Simulation summary

Formula & Symmetry & System & Method & Remark & Result \\
\hline
CsLiS & No. 129 & - & LAK & doubtful & electron effective mass m* 0.72 m₀ \\
SrCaPdO3 & C2/m & - & DFT (r2SCAN) & - & calculated minimum vertical gap between the valence and conduction bands 1.07 eV \\
Fr2Rb2CuO2 & No. 12 & - & r2SCAN+rVV10 & - & francium electric field gradient (Vzz) 28.4 ×10²¹ V/m²; Fr-site field-gradient asymmetry parameter 0.22; rubidium electric field gradient (Vzz) 3.98 ×10²¹ V/m²; Rb-site field-gradient asymmetry parameter 0.35; magnitude of CQ(Rb) 12.8 MHz; position of the highest-frequency peak in the rubidium NQR spectrum 6.55 MHz \\
Ba2TlSbO6 & No. 87 & - & DFT (r2SCAN) & - & lowest optical phonon frequency at Γ (imaginary shown as negative) 34.23 cm-1 \\
CdBi3N & No. 221 & - & hybrid DFT (HSE06) & - & ΔHf 0.65 eV/atom \\
CaPdAgAu & No. 119 & - & DFT (r2SCAN) & - & interband contribution to ε2 at 3 eV 10; interband contribution to ε2 at 5 eV 5.8 \\
MgGa2GeN4 & Pmm2 & - & DFT (r2SCAN) & - & calculated lowest direct bandgap 1.480 eV \\
Co2Ni & I41/amd & - & DFT-PBEsol & - & bulk modulus K 241 GPa \\
ordered LiTa0.125Nb0.875O3 & No. 146 & hydrogen interstitial defect (H_i) & hybrid DFT (HSE06) & - & zero-phonon line (ZPL) for hole capture at q = 0 4.34 eV; structural relaxation energy after a defect of charge 0 captures a hole 0.83 eV; average phonon energy ⟨ħω⟩ for hole trapping at a defect of charge 0 90 meV; HR factor S, lower limit (h⁺ capture, charge state 0) 9.2; classical activation energy for non-radiative capture of a hole by the defect with charge 0 3.73 eV; peak photon energy emitted if hole capture by the 0 charge state is radiative 3.51 eV \\
La2SnCl2 & No. 164 & - & r2SCAN+rVV10 & - & average Bader charge of La 1.71 e; average Bader charge of Sn -1.79 e; average Bader charge of Cl -0.81 e \\
GaSnTaO6 & P-1 & - & r2SCAN+rVV10 & - & theoretical density 7.84 g cm⁻³; decomposition energy (negative if stable) 23 meV atom⁻¹; E_coh 6.01 eV/atom \\
Y4CuIn3 & No. 123 & - & DFT (r2SCAN) & - & Y 4d PDOS per atom integrated over occupied states 2.1; EF-referenced center of mass of the occupied Y 4d partial DOS -1.97 eV; Cu 3d PDOS per atom integrated over occupied states 9.7; EF-referenced center of mass of the occupied Cu 3d partial DOS -3.14 eV; In 5s PDOS per atom integrated over occupied states 1.2; EF-referenced center of mass of the occupied In 5s partial DOS -5.83 eV \\